DFT results

Formula; Space group; System; Theory; Result
Cu4La2AsP3; P-4m2, #115; -; DFT-r2SCAN; "plasma energy ħω_p 4.36 eV; rms electron group velocity at EF 8.10 ×10⁵ m/s; figure of merit ρ0λ 23.6 ×10⁻¹⁶ Ω m²; lowest free-carrier plasma energy 1.14 eV; maximum plasma frequency 5.28 eV; ρλ along the most favorable axis 16.5 ×10⁻¹⁶ Ω m²"
Mn8Mo9Nb3C4; R32, #155; double counting: fixed, bands: r2scan, kelvin: 600; r²SCAN+DMFT at 600 K with a fixed double counting; relative DMFT spectral weight of the magnetic ions at the poorer gap edge (taken as 0 for no gap or a gap set by a wide band) 0.00 %
iron mercury thiocyanate; I-4, #82; -; DFT-r2SCAN; "mean Hg Bader volume 23.9 Å^3; mean Fe Bader volume 11.9 Å^3; mean C Bader volume 11.6 Å^3; mean N Bader volume 20.4 Å^3; mean S Bader volume 29.3 Å^3"
ZnScY2O; P4/mmm, #123; -; DFT-r2SCAN; "single-crystal elastic constant C11 185 GPa; single-crystal elastic constant C12 31.9 GPa; single-crystal elastic constant C13 53.9 GPa; single-crystal elastic constant C33 173 GPa; single-crystal elastic constant C44 68.3 GPa; single-crystal elastic constant C66 53.0 GPa"
ZnRh9Ta2; P4/mmm, #123; -; DFT-r2SCAN; "DOS at EF with SOC 0.69 per eV per atom; binding energy per atom relative to free atoms (SOC included) 5.80 eV atom⁻¹"
EuV2PoO8; I-4m2; -; DFT-r2SCAN; "number of 5d electrons per europium atom in filled states 1.0; centroid of the occupied Eu 5d PDOS (E_VBM = 0) -5.46 eV; number of 4f electrons per europium atom in filled states 6.6; centroid of the occupied Eu 4f PDOS (E_VBM = 0) -0.20 eV; number of 3d electrons per vanadium atom in filled states 2.9; centroid of the occupied V 3d PDOS (E_VBM = 0) -5.87 eV"
AlCo4Hf3; R-3m, #166; on the lattice of Hf3Ru4Al; DFT-r2SCAN; "average nearest-neighbor distance 2.696 angstrom; mean first-shell distance ⟨R⟩ for the Co site 2.863 angstrom"
EuCO3F; C2, #5; -; DFT-r2SCAN; "number of 5d electrons per europium atom in filled states 1.0; centroid of the occupied Eu 5d PDOS (E_VBM = 0) -4.23 eV; number of 4f electrons per europium atom in filled states 6.2; centroid of the occupied Eu 4f PDOS (E_VBM = 0) -0.99 eV; number of 2p electrons per carbon atom in filled states 1.4; centroid of the occupied C 2p PDOS (E_VBM = 0) -6.11 eV"